Calculated properties

compound	space group	system	functional	ideal tensile strength in the [001] direction [GPa]	strain at ultimate tensile strength (UTS) [%]
NiCr2GeO6	R3, rhombohedral	along: 0 0 1	r2SCAN+U	45.7	18